Calculated properties

According to Boltzmann equation in PET-MAD, on a structure that the potential relaxed and DFT didn't, CaV₂O₆ (space group P4/nbm) (temperature: 300) has a direction-averaged lattice thermal conductivity at room temperature from the phonon BTE with a machine-learning interatomic potential of 1.81 W/mK, a BTE-calculated κ_latt in the direction of easiest heat flow at room temperature (ML interatomic potential) of 2.17 W/mK, a lowest principal lattice thermal conductivity (LTC) at room temperature from a phonon BTE calculation with a machine learning potential (MLP) of 1.63 W/mK, an anisotropy factor κ_lat(max)/κ_lat(min) at room temperature from the BTE with MLIP force constants of 1.33, a κL,avg (300 K, isotopically pure, BTE, MLIP) of 1.81 W/mK and an average fractional linewidth Γ/ω at room temperature from the phonon BTE with an ML potential of 3.44 %.
According to Boltzmann equation in PET-MAD, on a structure that the potential relaxed and DFT didn't, K₇Ba₅Cu₇O₁₂ (space group Cm) (temperature: 300) has a direction-averaged lattice thermal conductivity at room temperature from the phonon BTE with a machine-learning interatomic potential of 1.57 W/mK, a BTE-calculated κ_latt in the direction of easiest heat flow at room temperature (ML interatomic potential) of 1.67 W/mK, a lowest principal lattice thermal conductivity (LTC) at room temperature from a phonon BTE calculation with a machine learning potential (MLP) of 1.39 W/mK, an anisotropy factor κ_lat(max)/κ_lat(min) at room temperature from the BTE with MLIP force constants of 1.21, a κL,avg (300 K, isotopically pure, BTE, MLIP) of 1.57 W/mK and an average fractional linewidth Γ/ω at room temperature from the phonon BTE with an ML potential of 3.66 %.